Simulation summary

DFT-r2SCAN gives Cs2In2As2O7 [Imm2] a volume of the conventional unit cell of 593.3 Å³ and a number of formula units Z of 2.

DFT-r2SCAN gives HfSnO [P3m1] a volume of the conventional unit cell of 63.42 Å³, a number of formula units Z of 1 and a volume per atom of 21.14 Å³.

DFT (LDA) gives Mg₂Sb₂SeS₃I₂ [Cm] a volume of the conventional unit cell (20 atoms) of 483.0 Å³.

PBEsol+D3(BJ) gives zinc-blende gallium(III) phosphide a volume of the conventional unit cell (8 atoms) of 159.6 Å³ and a volume per atom of 19.95 Å³.

DFT-r2SCAN gives Ga₃Co₂Hf₃ [Cmcm] a volume of the conventional unit cell of 516.8 Å³, a number of formula units Z of 4 and a volume per atom of 16.15 Å³.

DFT-PBEsol gives half-Heusler lithium zinc phosphide a volume of the conventional unit cell of 182.7 Å³ and a number of atoms in the cell of 12.

GFN1-xTB (tight binding) predicts that GaInN₂ [I4̄2d] has a volume of the conventional unit cell of 237.1 Å³ and a number of formula units Z of 4.

DFT-r2SCAN gives LaScO3 [P-6m2] a volume of the conventional unit cell of 93.20 Å³, a number of atoms in the cell of 5 and a volume per atom of 18.64 Å³.

DFT-PBE gives InAl2BN4 [Pm] a volume of the conventional unit cell (Z = 1) of 85.46 Å³.

MACE-MPA-0 (machine-learned potential) predicts that LaRuSbO6 [P312] has a volume of the conventional unit cell of 126.9 Å³ and a number of atoms in the cell of 9.

DFT-r2SCAN gives GdRhPd5Bi [P4/mmm] a volume of the conventional unit cell of 136.8 Å³ and a number of atoms in the cell of 8.

optB86b-vdW gives PbB₂O₃F₂ [P31m] a volume of the conventional unit cell of 83.31 Å³ and a number of atoms in the cell of 8.

DFT-HSE06 gives Pd8Li [I4/mmm] a volume of the conventional unit cell (Z = 2) of 263.0 Å³.

MACE-MPA-0 (machine-learned potential) gives Na₆Rb₃SbAs₂O₁₂ [I222] a volume of the conventional unit cell of 819.1 Å³ and a number of atoms in the cell of 48.

DFT-r2SCAN gives PbSnHgMgP₄ [I4̄] a volume of the conventional unit cell (Z = 2) of 415.2 Å³.

SCAN predicts that tellurium trioxide (TeO₃) [P6₃22] has a volume of the conventional unit cell (Z = 2) of 87.42 Å³.

DFT-PBE predicts that InIrPt₂ [P4/mmm] has a volume of the conventional unit cell of 65.73 Å³, a number of formula units Z of 1 and a volume per atom of 16.43 Å³.

DFT-PBE gives calcium peroxide (CaO₂) [I4/mmm] a volume of the conventional unit cell of 76.78 Å³ and a number of formula units Z of 2.

DFT-r2SCAN predicts that GaAl3Te6 [P-1] has a volume of the conventional unit cell of 699.6 Å³, a number of formula units Z of 2 and a volume per atom of 34.98 Å³.

DFT-r2SCAN predicts that Cu₃AgO₂ [R3̄m] has a volume of the conventional unit cell (hexagonal axes, 18 atoms) of 255.4 Å³.

DFT-PBEsol gives MgVSbO6 [Cm] a volume of the conventional unit cell (Z = 2) of 209.9 Å³.

DFT (LDA) predicts that TiNbMo4 [F-43m] has a volume of the conventional unit cell of 388.6 Å³ and a number of atoms in the cell of 24.

PET-OMAD-S (machine-learned potential) predicts that half-Heusler lithium magnesium nitride has a volume of the conventional unit cell of 123.0 Å³ and a number of formula units Z of 4.

DFT-r2SCAN predicts that Ba₅GeN₂ [Pnma] has a volume of the conventional unit cell (32 atoms) of 986.6 Å³.